Computed values

Crystal, Symmetry, System, Theory, Remark, Result
C4H6N2O4, P-1, P = 1 GPa, rVV10, doubtful, hole effective mass (harmonic mean over directions) 3.161 m0
AgRhS2, P21/m, -, r2SCAN+SOC, "The undoped crystal's own electrons and holes change the coefficient by 10 μV/K or more up to 10¹⁸ per cm³ at 600 K and up to 10¹⁹ at 900 K, and the second set's often at heavier doping and lower temperature too. Those values, of which some even have their sign reversed, hang on the gap, and on giving electrons and holes the same relaxation time. r2SCAN usually makes a gap too narrow. HSE06 gives these bands a gap of 1.62 eV", intrinsic electrical conductivity divided by the relaxation time at 600 K 0.0049 ×10¹⁸ per Ω m s; intrinsic electrical conductivity divided by the relaxation time at 900 K 0.15 ×10¹⁸ per Ω m s
HfZr2Ni4Bi4, I-42m, -, DFT (r2SCAN), -, elastic modulus c11 193 GPa; elastic modulus c12 62.5 GPa; elastic modulus c13 62.1 GPa; elastic modulus c33 188 GPa; elastic modulus c44 52.9 GPa; elastic modulus c66 58.9 GPa
YHfFe4, F-43m, -, DFT (r2SCAN), "metallic, and in good metals electrons carry most of the heat", ratio of bulk to shear moduli (K/G) 1.73; longitudinal wave speed cL 5.01 km/s; transverse sound velocity 2.86 km/s; average elastic wave velocity vm 3.18 km/s; Debye characteristic temperature 380 K; theoretical minimum κL 0.96 W/(m K)